Within r2SCAN meta-GGA, rhombohedral ordered CaSe0.5S0.5 in R-3m, rhombohedral is found to have a ΔE_hull of 7 meV per atom, an atomisation energy per atom of 4.80 eV per atom and a ρ_calc of 3.23 g/cm³.
Within r2SCAN+rVV10 and r2SCAN, monoclinic InYS3 in P2_1/m, monoclinic is found to have a conduction-band Fröhlich electron–phonon coupling constant of 2.43, an Eb (electron polaron) of 78 meV and an average energy of the polar longitudinal-optic modes of 32 meV.
C21H28Cl6O3 in P1 was studied in r2SCAN+rVV10, where its electron effective mass m* equals 7.30 mₑ.
Within EAM (force field), tetragonal PdPt6Ti in P4/mmm, tetragonal (at p = 5 GPa) is found to have a lowest optical phonon frequency at Γ (imaginary shown as negative) of 70.44 cm-1.